DFT results

| Formula | Space group | Case | Theory | Result |
|---|---|---|---|---|
| Al27Ga6In3N36:Sr | - | - | VASP (PBE+U) | defect level (VBM = 0) 1.248 eV; log10(h⁺ capture coeff.) -8.59 cm³/s; temperature of the DLTS peak 617 K; radiative electron capture coefficient 0.0446 10⁻¹³ cm³/s |
| K2Pb2S3 (potassium lead sulfide) | I213, cubic | - | r²SCAN | magnetic moment 0.00 Bohr magnetons per atom |
| LiIrSiO4 | Imma, orthorhombic | - | r²SCAN | computed energy band gap 2.38 eV |
| La2MgTiAl2 | C2/m | - | r²SCAN | magnetic moment 0.00 Bohr magnetons per atom |
| LiBe2BS4 | I-42m, tetragonal | - | r²SCAN | volume 14.6 Å³/atom |
| Eu-Tl compound EuTl3 | Pm-3m, cubic | - | r²SCAN | G-modulus 17.5 GPa; modulus of elasticity 45 GPa |
| LaMgBN | P4/nmm | - | GGA-PBEsol | ΔEf -0.71 eV per atom |
| Cd2ZnTe3 (cadmium zinc telluride) | Imm2, orthorhombic | +1.5% uniaxial strain along [001], other dimensions held | MACE-MPA-0 (machine-learned potential) | lowest optical phonon frequency at Γ (imaginary shown as negative) 36.60 cm⁻¹ |
| PdPt2Zn | Cmmm | - | r²SCAN | volumetric mass density 15.92 g cm⁻³; energy relative to competing phases 16 meV/atom; cohesive energy Ec 4.59 eV per atom; N(EF) 0.77 per eV per atom |
| Be4P2Te | I-4m2 | - | HSE | volume 15.4 Å³/atom |
| ZrTa2C3 (zirconium tantalum carbide) | P-3m1, trigonal | - | r²SCAN | ab-plane electron-phonon resistivity at 300 K 21.14 μΩ-cm; c-axis electron-phonon resistivity at 300 K 19.81 μΩ-cm; λep 0.680; electron mean free path at 300 K 5.237 nm |
| Ti2VB6 | R-3m | - | PET-OMAD-S (machine-learned potential) | B0 249 GPa |